Within r2SCANh, Nb2O4F in P21/c is found to have a cell volume of 401.2 Å³, a number of atoms in the cell of 28 and a volume per atom of 14.33 Å³. Within PET-OMat-S (machine-learned potential), L12 PdCu3 is found to have a cell volume (4 atoms) of 51.07 Å³ and a volume per atom of 12.77 Å³. tetragonal GdCoGe3 in I4mm was studied in DFT-PBEsol, where its unit cell volume equals 172.6 Å³ and its number of formula units Z equals 2. Li2Lu2FeO5 in P21/m was studied in DFT-r2SCAN, where its cell volume V (20 atoms) equals 222.6 Å³. cubic VCu7 in Fm-3m was studied in HISS, where its volume of the unit cell equals 405.7 Å³, its number of atoms in the cell equals 32 and its volume per atom equals 12.68 Å³. tetragonal Ti6Fe3CoZn2 in I4mm was studied in DFT-r2SCAN (remark: doubtful), where its unit cell volume (Z = 2) equals 336.7 Å³. trigonal P4NI in P3m1 was studied in DFT (LDA), where its unit cell volume equals 225.0 Å³ and its number of formula units Z equals 2. Ti2FePd in Fm-3m was studied in DFT-r2SCAN, where its unit cell volume equals 236.5 Å³ and its number of atoms in the cell equals 16. Within rev-vdW-DF2, monoclinic Hg2O (mercury(I) oxide) in C2/c is found to have a unit-cell volume (Z = 4) of 236.6 Å³. monoclinic Pb3SnSe2S2 in C2/m was studied in DFT-PBEsol, where its cell volume V equals 423.2 Å³, its number of formula units Z equals 2 and its volume per atom equals 26.45 Å³. Within DFT-HSE06, InGa2AlAs4 in Amm2 is found to have a unit cell volume of 386.6 Å³, a number of atoms in the cell of 16 and a volume per atom of 24.16 Å³. orthorhombic LaCeInGe2 in Cmmm was studied in DFT-HSE06 (remark: doubtful), where its unit cell volume (Z = 4) equals 517.5 Å³. hexagonal WRe2C2 in P63/mmc was studied in DFT-r2SCAN, where its unit cell volume equals 110.8 Å³ and its number of formula units Z equals 2. monoclinic RhVS4 in Cm was studied in r2SCAN+rVV10, where its volume of the conventional unit cell (Z = 2) equals 211.3 Å³. Within BEEF-vdW, triclinic MgBeCu2F8 in P-1 is found to have a volume of the conventional unit cell of 135.1 Å³ and a number of formula units Z of 1. Within PET-MAD-S 1.6+D3(BJ) (machine-learned potential), wurtzite aluminum nitride is found to have a cell volume V (Z = 2) of 41.21 Å³. Within DFT-r2SCAN, tetragonal CsCu2S2 in I4/mmm is found to have a unit cell volume of 215.8 Å³ and a number of formula units Z of 2. Within r2SCAN+rVV10, monoclinic Sc3Se5 in C2/m is found to have a unit cell volume (Z = 4) of 767.4 Å³. triclinic Ag16Cd8RhSi7O32 in P1 was studied in DFT-r2SCAN, where its unit-cell volume equals 860.2 Å³ and its number of formula units Z equals 1. Within PBE+D3(BJ), monoclinic As2Sb2Se3Te3 in Cm is found to have a unit-cell volume of 534.3 Å³ and a number of formula units Z of 2. tetragonal Pd2CuAl in P4/mmm was studied in DFT-r2SCAN, where its unit-cell volume (Z = 1) equals 54.30 Å³. Within DFT-r2SCAN, monoclinic Ba4HgCdAs4 in Cm is found to have a cell volume of 657.8 Å³ and a number of formula units Z of 2. Within DFT-PBEsol, monoclinic CsRb3Cl8 in Cm is found to have a unit cell volume of 846.7 Å³ and a number of formula units Z of 2. Ga5N4Sb in I-4m2 was studied in DFT-PBEsol, where its unit cell volume (Z = 2) equals 285.9 Å³ and its volume per atom equals 14.30 Å³.